Simulation summary

LaZnTl (space group P63/mmc, hexagonal) / r²SCAN / spin polarization at the Fermi level -2 %